Computed values

Task: estimate the r²SCAN+rVV10 result for LaAlTe2 in Pm.
Answer: heat capacity at 50 K and constant volume 42.4 J/(mol K), heat capacity at 100 K and constant volume 74.0 J/(mol K), heat capacity at 200 K and constant volume 91.6 J/(mol K), heat capacity at 298 K and constant volume 95.6 J/(mol K), heat capacity at 600 K and constant volume 98.8 J/(mol K) and heat capacity at 1000 K and constant volume 99.6 J/(mol K)